According to r2SCANh, of the electrons alone, at long wavelengths, sodium niobate [R-3] has a birefringence δ of 0.363 and an index of refraction of 1.896.
According to r2SCANh, of the electrons alone, at long wavelengths, SrGa2As2O [R3m] has a birefringence δ of 0.538 and an index of refraction of 2.782.
According to HSE06+D3, of the electrons alone, at long wavelengths, Sb2OSeS [P-1] has a birefringence δ of 0.491 and an index of refraction of 3.054.
When Er3Al5O12 (Ia-3d) is measured, the refractive index is 1.857 (garnet, at 589 nm). According to r2SCANh, of the electrons alone, at long wavelengths, erbium aluminum garnet [Ia-3d] has a birefringence δ of 0.000 and an index of refraction of 1.814.
According to PBE0, of the electrons alone, at long wavelengths, barium yttrium oxide [Pnma] has a birefringence δ of 0.026 and an index of refraction of 1.948.
According to r2SCANh, of the electrons alone, at long wavelengths, ZnI3 [C2] has a birefringence δ of 0.597 and an index of refraction of 2.038.
At the r2SCANh, of the electrons alone, at long wavelengths level, ZnWN2 [P63mc] shows a birefringence δ of 0.515 and an index of refraction of 3.346.
At the HSE06, of the electrons alone, at long wavelengths level, BaTeO3 [P21/m] shows a birefringence δ of 0.139 and an index of refraction of 1.857.
At the HSEsol, of the electrons alone, at long wavelengths level, Ba2AsCl [I41/amd] shows a birefringence δ of 0.065 and an index of refraction of 2.434.
According to r2SCAN, of the electrons alone, at long wavelengths, Mg3Te2I2 [Pmn21] has a birefringence δ of 0.024 and an index of refraction of 2.090.
According to r2SCAN, of the electrons alone, at long wavelengths, Ca2Pd3O8 [C2/m] has a birefringence δ of 0.621 and an index of refraction of 2.497.
According to HSEsol, of the electrons alone, at long wavelengths, Ba5Hf4S13 [I4/mmm] has a birefringence δ of 0.068 and an index of refraction of 2.632.